Calculated properties

cerium indium gallium iodide CeIn₂GaI₆ [R3]
functional: r²SCAN+U
ab-plane effective electron mass: 37 m_e
electron m* (∥ c): 34 m_e

potassium thallium indium iodide KTl₃In₂I₆ [C2/m]
functional: r²SCAN+rVV10
electron effective mass me* at 16° from c: 0.33 m_e
electron effective mass along b: 0.37 m_e
electron mass in a direction 16° away from the perpendicular to the b–c plane: 0.40 m_e

K₆Se₂O₉ [P4₁2₁2]
functional: r²SCAN
ab-plane effective electron mass: 0.63 m_e
electron m* (∥ c): 0.59 m_e

K₃CO₃F [R3̄c]
functional: r²SCAN
ab-plane effective electron mass: 0.62 m_e
electron m* (∥ c): 0.54 m_e

thallium scandium plutonium telluride Tl₃ScPu₂Te₆ [C2/m]
functional: r²SCAN+rVV10
electron mass 5° off the a-axis: 6.2 m_e
electron effective mass along a direction 5° from the reciprocal axis c*: 15 m_e
electron effective mass along b: 16 m_e

lutetium iridium bromide Lu₆IrBr₁₀ [P1̄]
functional: r²SCAN+rVV10
electron m* at 25° relative to [101̄]: 2.2 m_e
me* at 18° from b: 2.9 m_e
electron m* at 17° relative to [111]: 8.8 m_e

SnNiTeO₆ [P3̄1c]
functional: r²SCAN+U
ab-plane effective electron mass: 0.29 m_e
electron m* (∥ c): 0.34 m_e

V₆CrSb₃O₂₄ [R3]
functional: r²SCAN+U
ab-plane effective electron mass: 1.7 m_e
electron m* (∥ c): 5.4 m_e

silver zinc bromide AgZnBr₃ [C2/m]
functional: r²SCAN+rVV10
electron effective mass along b: 0.26 m_e
electron effective mass along a direction 3° from the reciprocal axis c*: 0.28 m_e
electron mass 3° off the a-axis: 0.37 m_e

NbTlB₂O₆ [Pna2₁]
functional: r²SCAN
conduction-band effective mass along a: 0.92 m_e
electron effective mass along b: 1.2 m_e
electron m* (∥ c): 1.5 m_e

sodium manganese fluoride NaMnF₃ [Pnma]
functional: r²SCAN+U
electron m* (∥ c): 0.54 m_e
conduction-band effective mass along a: 0.54 m_e
electron effective mass along b: 0.55 m_e

MgMn3CrO8 [Cm]
functional: r²SCAN+U
electron effective mass along b: 1.8 m_e
electron effective mass along a direction 22° from the reciprocal axis c*: 2.2 m_e
electron m* at 2° relative to [101̄]: 7.5 m_e

ThRb₂Br₄Cl₂ [C2/m]
functional: r²SCAN+rVV10
electron effective mass along b: 35 m_e

C₂H₇NO₂S [P2₁/c]
functional: r²SCAN+rVV10
electron m* (∥ c): 0.68 m_e
conduction-band effective mass along the bc-plane normal: 1.0 m_e
electron effective mass along b: 1.1 m_e

ZnIn2SeS3 [P1]
functional: r²SCAN+rVV10
electron m* at 9° relative to [111̄]: 0.19 m_e
electron m* at 4° relative to [11̄0]: 0.20 m_e
electron effective mass along a direction 18° from the reciprocal axis c*: 0.23 m_e

rubidium lanthanum plutonium oxide Rb₃La₂PuO₆ [C2/m]
functional: r²SCAN
electron m* at 5° relative to [101]: 0.81 m_e
electron effective mass along b: 0.87 m_e
electron m* at 10° relative to [101̄]: 0.98 m_e

strontium neptunium selenide Sr₂NpSe₄ [Pbam]
functional: r²SCAN+rVV10
electron m* (∥ c): 4.4 m_e
conduction-band effective mass along a: 21 m_e

thorium hafnium iron hydride ThHfFe₂H₆ [R3̄m]
functional: r²SCAN
ab-plane effective electron mass: 1.7 m_e
electron m* (∥ c): 5.1 m_e

PmNdO₂Se [P3m1]
functional: r²SCAN
ab-plane effective electron mass: 0.56 m_e
electron m* (∥ c): 0.81 m_e

KPdAsS4 [I4/mcm]
functional: r²SCAN+rVV10
ab-plane effective electron mass: 1.0 m_e
electron m* (∥ c): 0.37 m_e

Be2Sn2AsP3 [C2]
functional: r²SCAN
electron effective mass me* at 2° from c: 0.25 m_e
electron effective mass along b: 0.25 m_e
electron mass in a direction 2° away from the perpendicular to the b–c plane: 1.9 m_e

C₂₆H₂₆F₆N₈O₆Si [P1̄]
functional: r²SCAN+rVV10
electron mass 2° off the a-axis: 3.8 m_e
electron effective mass along a direction 15° from the reciprocal axis c*: 7.2 m_e

rubidium tin sulfide RbSnS₃ [P1̄]
functional: r²SCAN+rVV10
electron effective mass me* at 18° from c: 0.37 m_e
electron mass 9° off the a-axis: 1.3 m_e
effective mass of electrons (6° from the normal to the a–c plane): 1.9 m_e

nickel scandium aluminum oxide NiScAlO₄ [Imma]
functional: r²SCAN+U
electron effective mass along b: 1.0 m_e
conduction-band effective mass along a: 1.4 m_e
electron m* (∥ c): 30 m_e